{"formula": "La6IrAg2", "sg": "P2_1/c", "xc": "r2SCAN", "mean Bader basin volume (La) [Å³]": 31.9, "mean Bader basin volume (Ir) [Å³]": 32.6, "mean Bader basin volume (Ag) [Å³]": 36.9}
{"formula": "BaFe2F7", "sg": "P-1", "xc": "r2SCAN+U", "energy above hull [meV/atom]": 7, "density [g/cm³]": 4.71}
{"formula": "Na6O(PO4)Cl", "sg": "F-43m", "xc": "r2SCAN+rVV10", "density [g/cm³]": 2.35, "energy above competing phases [meV/atom]": 37, "cohesive energy [eV/atom]": 4.08}
{"formula": "Pd4CuSb", "sg": "Cmmm", "xc": "r2SCAN", "quadrupole coupling size (Sb) [MHz]": 13.9, "highest NQR line (Sb) [MHz]": 3.73}
{"formula": "Li2TaN2F", "sg": "P-3m1", "xc": "optB86b-vdW", "density [g/cm³]": 6.76, "energy above competing phases [meV/atom]": 46}
{"formula": "PbZrO3(100) with a BaH2(100) overlayer", "xc": "r2SCAN+rVV10", "work of separation [J/m²]": 0.902, "shortest distance across [Å]": 2.11, "interface dipole [eV]": 0.403}
{"formula": "CuBeSCl", "sg": "R3m", "xc": "r2SCAN", "magnetic moment [μB/atom]": 0.0}
{"formula": "ordered Mg0.5Cd0.5I2", "sg": "R-3m", "xc": "r2SCAN+rVV10", "energy above hull [meV/atom]": 2, "cohesive energy [eV/atom]": 2.46, "density [g/cm³]": 5.08, "formation energy with spin-orbit coupling [eV/atom]": -0.949}